Computed values

Task: estimate the LDA result for Co3Pd3Sn2 (R3m).
Answer: cell volume V (hexagonal axes, 24 atoms) 335.9 Å³

Q: What does r2SCAN+D3(BJ)-ATM give for Mg4In5Ga (#2)?
A: The volume of the unit cell (10 atoms) is 221.9 Å³.

Q: What does PBEsol give for CsAlTiO4 (#12)?
A: The volume of the unit cell (28 atoms) is 514.4 Å³.

Q: What does GFN1-xTB (tight binding) give for B2PAs (#26)?
A: The cell volume (8 atoms) is 100.2 Å³ and the volume per atom is 12.53 Å³.

Task: estimate the LDA+SOC result for Sr2ZrPt3Sb4 (#115).
Answer: unit cell volume 231.8 Å³ and number of atoms in the cell 10

Q: What does r2SCAN+rVV10 give for Ti3Cd3O (#227)?
A: The volume of the conventional unit cell (112 atoms) is 1790 Å³.

Task: estimate the r2SCAN+rVV10 result for Ba3AlAs3 (#64).
Answer: cell volume V (Z = 8) 1815 Å³

Q: What does PBEsol give for AlInGaAsP2 (#20)?
A: The volume of the conventional unit cell is 543.3 Å³ and the number of formula units Z is 4.

Task: estimate the r2SCAN result for B1 titanium monocarbide.
Answer: unit cell volume 81.52 Å³ and number of formula units Z 4

Task: estimate the HSE06 result for AuLaO2 (#194).
Answer: conventional cell volume (Z = 2) 128.4 Å³

Task: estimate the SevenNet-l3i5 (machine-learned potential) result for Au9Li2Cu (#65).
Answer: volume of the conventional unit cell 400.0 Å³ and number of atoms in the cell 24

Q: What does SevenNet-0 (machine-learned potential) give for tantalum digermanide (#180)?
A: The cell volume V (9 atoms) is 147.7 Å³.